Calculated properties

crystal & space group & system & method & remark & result \\
\hline
KPaTeO6 & P-31c & - & DFT (r2SCAN) & - & energy above hull 79 meV/atom; cohesive energy 5.22 eV/atom; density 5.26 g/cm³; formation energy with spin-orbit coupling -2.272 eV/atom \\
SnInCuSe₄ & I-4, no. 82 & T = 600 K & r2SCAN+rVV10 & - & lattice thermal conductivity 1.8 W/(m K); isotopically pure lattice thermal conductivity 1.8 W/(m K); lattice thermal conductivity in 100 nm grains 1.2 W/(m K); lattice thermal diffusivity 1.1 mm²/s; isochoric heat capacity 1.56 MJ/(m³ K); heat capacity weighted anharmonic linewidth percent of frequency 3.8 \\
CrFe₃Li₃O₈ & C2/m, no. 12 & - & hybrid DFT (HSE06) & - & sizes of the largest moments within atomic spheres (Fe) 4.03 μB; sizes of the largest moments within atomic spheres (Cr) 1.72 μB; sizes of the largest moments within atomic spheres (O) 0.21 μB \\
Ni4SnSb & P4mm & - & MS-PBEl & - & density of states within about 0.2 eV of the Fermi level 0.672 states/eV per atom \\
Pt₂VHfS₈ & P2/m, no. 10 & - & rev-vdW-DF2 & - & mean distance from the V site to its 6 nearest neighbours 2.403 Å \\
PdAgLiF₅ & C2/c, no. 15 & - & r2SCAN shifted to the HSE06 gap & - & refractive index at long wavelengths 1.84; electronic permittivity 3.37; refractive index at 589 nm 2.01; birefringence at long wavelengths 0.362; birefringence at 589 nm 0.637; onset of direct absorption at 1 per μm 2.70 eV \\
ZnBa₃Sb₂O₉ & P-3m1, no. 164 & T = 300 K & DFT (r2SCAN) & - & frequency below which heat is carried (50%) 60 cm-1; frequency below which heat is carried (90%) 194 cm-1 \\
C₁₁H₁₆Cl₂N₂O₂Zn & P-1, no. 2 & - & r2SCAN+rVV10 & - & nearest neighbours (Zn–O) 1.96 Å; nearest neighbours (Zn–Cl) 2.23 Å \\
Ga₂La₈Ge & C2/m, no. 12 & - & DFT (r2SCAN) & - & field gradient Vzz (Ga) -2.78 ×10²¹ V/m²; field gradient's asymmetry (Ga) 0.26; quadrupole coupling size (Ga) 11.5 MHz; highest NQR line (Ga) 5.81 MHz; field gradient Vzz (Ge) 4.92 ×10²¹ V/m²; field gradient's asymmetry (Ge) 0.15 \\
CuZnP & P3m1 & - & DFT (r2SCAN) & - & mean Bader charge (Cu) 0.21 e; mean Bader charge (Zn) 0.64 e; mean Bader charge (P) -0.85 e \\
GaVF₃ & Pm-3m, no. 221 & biaxially strained by -1% in the (001) plane & SevenNet-0 (machine-learned potential) & - & energy relative to the unstrained cell 1.002 meV/atom; mean in-plane stress, positive in tension -1.080 GPa \\
FeSn₃P₆O₂₄ & R3, no. 146 & - & r2SCAN+U & - & energy above hull 102 meV/atom; density 3.45 g/cm³; formation energy with spin-orbit coupling -2.092 eV/atom \\
antifluorite magnesium plumbide & - & mobile holes (h⁺) & r2SCAN + spin-orbit coupling & The undoped crystal's own electrons and holes change the coefficient by 10 μV/K or more up to 10²⁰ per cm³ at 300 K, up to 10²⁰ at 600 K and up to 10²⁰ at 900 K, and the second set's often at heavier doping and lower temperature too. Those values, of which some even have their sign reversed, hang on the overlap, and on giving electrons and holes the same relaxation time. r2SCAN can close a real gap. HSE06 gives these bands no gap & Seebeck coefficient at 600 K (doping 1e+18 per cm³) -75 μV/K; Seebeck coefficient at 600 K (doping 1e+19 per cm³) -71 μV/K; Seebeck coefficient at 600 K (doping 1e+20 per cm³) -22 μV/K; Seebeck coefficient at 600 K (doping 1e+21 per cm³) 41 μV/K \\
chalcopyrite zinc silicon nitride & - & - & hybrid DFT (HSE06) & - & theoretical band gap 4.59 eV \\
Cd₀.₅Zn₀.₅GeAs₂ & I-42d, no. 122 & configurationally random alloy & r2SCAN+rVV10 & - & volume 23.6 Å³ per atom \\
MnKBr₃ & Pnma, no. 62 & T = 300 K & r2SCAN+U+rVV10 & - & median speed (heat carriers along the best direction) 1.3 km/s; median lifetime (heat carriers along the best direction) 3.2 ps \\
ReAgNaCl₆ & P-31c, no. 163 & - & r2SCAN+rVV10 & - & nearest neighbours (Re–Cl) 2.37 Å; nearest neighbours (Na–Cl) 2.70 Å; nearest neighbours (Ag–Cl) 2.73 Å \\
La4Ir2Pd & C2/m & - & DFT (r2SCAN) & - & reflectance (450 nm) 39 %; reflectance (550 nm) 39 %; reflectance (633 nm) 47 %; reflectance (650 nm) 49 % \\
YRhB4 & I4/mmm & - & DFT (r2SCAN) & - & interband ε2 (3 eV) 11; interband ε2 (5 eV) 8.1 \\
Rb2LiRhF6 & Fm-3m & - & TASK & doubtful & hole mass (harmonic mean over directions) 7.703 m_e \\
Y₄C₂Te & P2₁/m, no. 11 & neutral missing Y atom (14-fold site), 28-atom simulation cell, with respect to the elemental phases & MACE-MPA-0 (machine-learned potential) & - & defect formation energy 2.17 eV \\
ordered Hg₀.₅Zn₀.₅S & Pmc2₁, no. 26 & T = 300 K & DFT (r2SCAN) & - & frequency below which heat is carried (50%) 46 cm-1; frequency below which heat is carried (90%) 130 cm-1 \\
lutetia (Lu₂O₃) & R-3c, no. 167 & - & DFT (r2SCAN) & - & mean Bader charge (Lu) 2.18 e; mean Bader charge (O) -1.45 e \\
ScB₃N₄ & P-43m, no. 215 & P-43m ordered phase & hybrid DFT (HSE06) & - & lattice constant a 3.957 Å; density 3.576 g/cm³; mean distance to the nearest neighbour 1.689 Å \\